DFT results

Q: What does r²SCAN+rVV10 give for SSr2 (space group P4/nmm, No. 129)?
A: The theoretical band gap is 0.0 eV.

Task: estimate the r2SCAN result for CoIrRuW (space group Pmmm, No. 47).
Answer: V/N 13 Å3/atom

Task: estimate the r2SCAN result for ordered Rb0.5K0.5NO3 (space group C2/c, No. 15).
Answer: F_vib including zero-point energy at 50 K 87 meV per atom, F_vib including zero-point energy at 100 K 83 meV per atom, F_vib including zero-point energy at 200 K 66 meV per atom, F_vib including zero-point energy at 298 K 41 meV per atom, F_vib including zero-point energy at 600 K -67 meV per atom and F_vib including zero-point energy at 1000 K -261 meV per atom

Task: estimate the HSE06 result for Mg on Zr's site next to a vacancy of O in monoclinic ZrO2 (space group P21/c).
Answer: pairing energy ((Mg_Zr–Vac_O)^{0} from Mg_Zr^{2-} + Vac_O^{2+}, positive means attraction) 1.54 eV, pairing energy ((Mg_Zr–Vac_O)^{1-} from Mg_Zr^{2-} + Vac_O^{1+}, positive means attraction) 0.87 eV and pairing energy ((Mg_Zr–Vac_O)^{2-} from Mg_Zr^{2-} + Vac_O^{0}, positive means attraction) 0.03 eV

Task: estimate the r²SCAN+rVV10 result for AgInMgSe3 (space group Cm, No. 8) (T = 300 K).
Answer: wavenumber below which modes carry 50% of the heat in a polycrystal with 100 nm grains 43 cm^-1 and wavenumber below which modes carry 90% of the heat in a polycrystal with 100 nm grains 104 cm^-1

Q: What does r²SCAN+rVV10 shifted to the HSE06 gap give for La2Rb3S6Sm (space group C2/m, No. 12)?
A: The n∞ is 2.13, the electronic dielectric constant is 4.55, the 589 nm refractive index is 2.23, the long-wavelength refractive-index anisotropy is 0.102, the Δn at 589 nm is 0.127 and the Abbe value is 15.

Q: What does r2SCAN give for AlAuS2 (space group R-3m, No. 166)?
A: The distance between the nearest gold and sulfur atoms is 2.30 Å and the distance between the nearest aluminum and sulfur atoms is 2.41 Å.

Q: What does DD-RSH-CAM give for selenium incorporated on the bromine sublattice in hexagonal Br3CdCs (remark: further charges may be stable)?
A: The transition level ε(3+/1+) measured from the VBM is 1.27 eV, the transition level ε(3+/1+) measured down from the CBM is 4.46 eV, the transition level ε(1+/0) measured from the VBM is 2.42 eV, the transition level ε(1+/0) measured down from the CBM is 3.31 eV, the transition level ε(0/1-) measured from the VBM is 2.72 eV and the transition level ε(0/1-) measured down from the CBM is 3.01 eV.

Task: estimate the r2SCAN result for AuBPd4 (space group C2/m, No. 12).
Answer: E_f -0.2 eV per atom

Task: estimate the r²SCAN+U result for CrFeMgO4 (space group Imma, No. 74).
Answer: site-resolved magnetic moment (Fe) 4.01 μ_B and site-resolved magnetic moment (Cr) -2.45 μ_B

Task: estimate the r2SCAN result for Eu3GdO4Cl4 (space group Pmm2).
Answer: energy above the convex hull 1 meV per atom, cohesive energy 5.27 eV per atom and crystal density 6.40 g/cm3

Q: What does HSE06 give for GaS4Ta4Te4 (space group F-43m, No. 216)?
A: The largest absolute integrated magnetization in any Ta atomic sphere is 0.15 μ_B.

Task: estimate the BLYP result for zinc-blende CoN (-1% (110) biaxial strain).
Answer: theoretical band gap 0.0 eV

Task: estimate the r²SCAN+D3(BJ) result for C31H19N3 (space group Cc, No. 9) (-1.5% (001) biaxial strain).
Answer: harmonic average of the effective mass of holes over crystal directions 4.203 m_0 and average in-plane normal stress (+ tensile, − compressive) -0.118 GPa

Task: estimate the r²SCAN+rVV10 result for C2H6Br3InSe (space group Pnma).
Answer: energy above the convex hull 43 meV per atom, cohesive energy 3.43 eV per atom and crystal density 3.36 g/cm3

Q: What does r2SCAN give for AsNbZr (space group I4/mmm, No. 139)?
A: The color coordinate L* is 79, the a* coordinate in CIELAB color space is 0.00, the CIELAB b* is 1 and the CIELAB chroma C* is 1.

Q: What does r2SCAN give for ordered CaAuAs0.5P0.5 (space group P-6m2, No. 187)?
A: The N(EF) with SOC is 0.03 per eV per atom.

Q: What does r²SCAN+rVV10 give for C19H12ClN3O (space group P-1)?
A: The electron effective mass mn* (density of states) is 5.7 m_0, the effective density of states in the conduction band at 300 K is 3.4e+20 per cm³, the energy separation to the next conduction band is 0.02 eV, the mh* is 2.6 m_0, the density of states effective mass of holes is 2.8 m_0 and the valence-band effective DOS at 300 K is 1.2e+20 per cm³.

Task: estimate the rev-vdW-DF2 result for B2 LuZn (-1.6% (001) biaxial strain).
Answer: theoretical band gap 0.0 eV

Q: What does r²SCAN with the coupling to phonons give for CHf6O (space group P-31c, No. 163)?
A: The electronic specific heat coefficient γ calculated with r2SCAN is 4.04 mJ/(mol K²).

Q: What does r²SCAN+rVV10 give for C10H12CoNO7P (space group P-1, No. 2)?
A: The E_exf per unit area is 40.1 meV/Å², the energy per atom required to isolate a layer from the bulk is 18 meV per atom, the ionisation energy I of the free-standing layer is 4.17 eV and the χ (monolayer) is 2.98 eV.

Task: estimate the HSE06+D3 result for RbAg2SbS4 (space group P3221).
Answer: theoretical band gap 1.9 eV

Q: What does r2SCAN give for CoHf2Rh (space group P4/mmm, No. 123)?
A: The bulk elastic modulus is 171 GPa.

Q: What does PBEsol give for Al2Lu3NSc3 (space group Fmm2, No. 42)?
A: The length of lattice vector a is 8.889 Å, the unit-cell parameter b is 9.080 Å, the lattice parameter c is 8.996 Å, the crystal density is 6.657 g/cm3 and the average nearest-neighbour interatomic distance is 2.416 Å.

Q: What does r2SCAN give for FePd2 (space group I4/mmm, No. 139)?
A: The logarithmic volume derivative of the magnetic moment is 0.13 and the modulus of hydrostatic compression is 169 GPa.

Q: What does r2SCAN give for a (1 1 0)-oriented surface of spinel CuS4Zr2 (top layer CuZrS2, then ZrS2)?
A: The work function Φ is 4.5 eV.

Q: What does r²SCAN+rVV10 give for C10H8N14Zn (space group P-1)?
A: The shear elastic modulus is 6.6 GPa, the E-modulus is 17.4 GPa, the Poisson's ratio σ is 0.32, the crystal density is 1.82 g/cm3, the modulus of hydrostatic compression is 15.5 GPa and the universal anisotropy factor AU is 1.3.

Task: estimate the r2SCAN result for As2O7Ti (space group C2/c, No. 15).
Answer: maximum polar-mode LO frequency ωLO 1013 cm^-1

Task: estimate the r2SCAN result for SrAu6Ge2 (space group C2/m).
Answer: V/N 21 Å3/atom

Q: What does r²SCAN+rVV10 give for Mg3In4Bi5 (space group C2/m)?
A: The N(EF) with SOC is 0.38 per eV per atom.

Q: What does r2SCAN give for Fe5Ni3 (space group P4/mmm)?
A: The E_f is -0.1 eV per atom.

Task: estimate the r2SCAN result for TiCrB4 (space group Immm).
Answer: real dielectric function ε1(633 nm) -1.1 and imaginary part of the dielectric constant at a wavelength of 633 nm 22